DFT results

## Al1 Cu1 V2 (#123)
r2SCAN results
absorptive part of the interband relative permittivity at 3 eV: 20
absorptive part of the interband relative permittivity at 5 eV: 8.7

## Ga3 Mg4 Pd1 (#25)
r2SCAN results
absorptive part of the interband relative permittivity at 3 eV: 13
absorptive part of the interband relative permittivity at 5 eV: 3.6

## In1 Sc2 Te4 (#63)
r2SCAN+rVV10 results
absorptive part of the interband relative permittivity at 0.5 eV: 1.4
absorptive part of the interband relative permittivity at 0.75 eV: 3.4
absorptive part of the interband relative permittivity at 1 eV: 6.8
absorptive part of the interband relative permittivity at 1.25 eV: 8.0
absorptive part of the interband relative permittivity at 1.5 eV: 12
absorptive part of the interband relative permittivity at 2 eV: 12

## AuIn2Te4 (P3m1)
r2SCAN+rVV10 results
absorptive part of the interband relative permittivity at 3 eV: 12
absorptive part of the interband relative permittivity at 5 eV: 11

## Ag1 Ba1 Ga2 Zn1 (#119)
r2SCAN results
absorptive part of the interband relative permittivity at 3 eV: 8.4
absorptive part of the interband relative permittivity at 5 eV: 5.2

## Ag1 Ca5 Pd4 (#123)
r2SCAN results
absorptive part of the interband relative permittivity at 0.5 eV: 26
absorptive part of the interband relative permittivity at 0.75 eV: 44
absorptive part of the interband relative permittivity at 1 eV: 70
absorptive part of the interband relative permittivity at 1.25 eV: 35
absorptive part of the interband relative permittivity at 1.5 eV: 15
absorptive part of the interband relative permittivity at 2 eV: 6.1

## D023 TiAl3 (#139)
r2SCAN results
absorptive part of the interband relative permittivity at 0.5 eV: 20
absorptive part of the interband relative permittivity at 0.75 eV: 27
absorptive part of the interband relative permittivity at 1 eV: 32
absorptive part of the interband relative permittivity at 1.25 eV: 26
absorptive part of the interband relative permittivity at 1.5 eV: 29
absorptive part of the interband relative permittivity at 2 eV: 28

## La3 Pt2 (#166)
r2SCAN+rVV10 results
absorptive part of the interband relative permittivity at 3 eV: 3.3
absorptive part of the interband relative permittivity at 5 eV: 5.9

## Fe1 Mn1 P2 Zr1 (#119)
r2SCAN results
absorptive part of the interband relative permittivity at 0.5 eV: 43
absorptive part of the interband relative permittivity at 0.75 eV: 49
absorptive part of the interband relative permittivity at 1 eV: 24
absorptive part of the interband relative permittivity at 1.25 eV: 21
absorptive part of the interband relative permittivity at 1.5 eV: 19
absorptive part of the interband relative permittivity at 2 eV: 14

## Ag2 Au4 Sn1 (#65)
r2SCAN results
absorptive part of the interband relative permittivity at 0.5 eV: 79
absorptive part of the interband relative permittivity at 0.75 eV: 58
absorptive part of the interband relative permittivity at 1 eV: 42
absorptive part of the interband relative permittivity at 1.25 eV: 29
absorptive part of the interband relative permittivity at 1.5 eV: 20
absorptive part of the interband relative permittivity at 2 eV: 11

## Mg1 Rh4 Ti3 (#166)
r2SCAN results
absorptive part of the interband relative permittivity at 3 eV: 22
absorptive part of the interband relative permittivity at 5 eV: 11

## Al2 Pt5 Sc1 (#139)
r2SCAN results
absorptive part of the interband relative permittivity at 3 eV: 21
absorptive part of the interband relative permittivity at 5 eV: 8.3